First-principles data

formula & space group & theory & result \\
\hline
Mg2AuGaSe4 & I-42m & PET-OMat-S (machine-learned potential) & unit cell volume (Z = 2) 418.0 Å³ \\
CsZnInAs₂ & #12 & HSE06+D3 & unit cell volume 534.4 Å³; number of atoms in the cell 20 \\
fluorite-type LuH2 & Fm-3m & DFT-LDA & unit cell volume (Z = 4) 119.1 Å³; volume per atom 9.925 Å³ \\
Ba₄Bi₂O & #107 & r²SCAN+rVV10 & volume of the conventional unit cell 520.1 Å³; number of formula units Z 2 \\
NbIrSn & #216 & MACE-MPA-0 (machine-learned potential) & conventional cell volume (12 atoms) 245.5 Å³ \\
Fe₂Pt₃Pd₃ & #115 & GGA-PBE & unit cell volume 118.3 Å³; number of atoms in the cell 8; volume per atom 14.79 Å³ \\
Co3Pt2PdNi2 & Pmmm & MACE-MPA-0 (machine-learned potential) & unit cell volume (Z = 1) 103.2 Å³ \\
Au₈Al & #139 & r²SCAN & unit cell volume (Z = 2) 309.6 Å³; volume per atom 17.20 Å³ \\